DFT results

I6O18TiTl2 (R-3); r²SCAN; phonon entropy at 50 K: 111 J/(mol K); phonon entropy at 100 K: 267 J/(mol K); phonon entropy at 200 K: 524 J/(mol K); phonon entropy at 298 K: 718 J/(mol K); phonon entropy at 600 K: 1129 J/(mol K); phonon entropy at 1000 K: 1455 J/(mol K)
Al4NbPt2Ta2 (C222), at 4 GPa; PBEsol+DMFT; electronic specific heat coefficient Cel/T: 20.385 mJ/(mol K²)